Simulation summary

SevenNet-0 (machine-learned potential) gives phi-AgIn₂ a unit-cell volume of 282.8 Å³ and a number of formula units Z of 4.
AM05 gives rhombohedral Zn₂SnGeO₆ (R3) a cell volume (hexagonal axes) of 318.4 Å³ and a number of formula units Z of 3.
DFT-r2SCAN gives tetragonal TaNi₂Os (P4/mmm) a unit cell volume of 52.20 Å³ and a number of formula units Z of 1.
PET-MAD-S 1.6 (machine-learned potential) gives rhombohedral V₆Bi₃Sb (R3m) a unit cell volume (hexagonal axes, Z = 3) of 564.3 Å³.
DFT-r2SCAN predicts that hexagonal CaHf₂B₆ (P6/mmm) has a volume of the unit cell of 95.31 Å³, a number of formula units Z of 1 and a volume per atom of 10.59 Å³.
DFT-PBE gives cubic Mg₄Sb₂Te (Fd3̄m) a volume of the unit cell (56 atoms) of 1768 Å³.
r2SCAN+rVV10 predicts that rhombohedral Fe₃S₄ (R3̄m) (remark: doubtful) has a conventional cell volume (hexagonal axes) of 319.6 Å³, a number of atoms in the cell of 21 and a volume per atom of 15.22 Å³.
r2SCAN+D4 gives monoclinic Ge₃MoTe₃O₂F₁₆ (C2) a unit cell volume (100 atoms) of 1516 Å³.
PET-OMat-S (machine-learned potential) gives CsFe2Sb2 (I4/mmm) (remark: doubtful: it relaxed to a cell whose proportions differ from the given one's by over 8%) a volume of the unit cell of 262.5 Å³ and a number of formula units Z of 2.
DFT-r2SCAN gives hexagonal PuScB₄ (P6/mmm) a volume of the unit cell (Z = 1) of 64.98 Å³.
DFT-r2SCAN gives tetragonal YMg₂Ge₂ (I4/mmm) a conventional cell volume of 209.3 Å³ and a number of atoms in the cell of 10.
r2SCAN+rVV10 gives triclinic As₅P₃ (P1) a cell volume (8 atoms) of 177.1 Å³.
r2SCAN+rVV10 predicts that LiCaPt2Al2 (P-3m1) has a unit cell volume (6 atoms) of 107.5 Å³ and a volume per atom of 17.91 Å³.
PET-OMAD-S (machine-learned potential) gives delta-WN (P-6m2) a unit cell volume (Z = 1) of 20.21 Å³.
DFT-r2SCAN gives PtCuZn2 (Pmmn) a volume of the conventional unit cell of 107.4 Å³, a number of formula units Z of 2 and a volume per atom of 13.43 Å³.
r2SCAN+rVV10 predicts that monoclinic Ag₂Ga₂TeSe₃ (C2) has a conventional cell volume of 413.0 Å³ and a number of atoms in the cell of 16.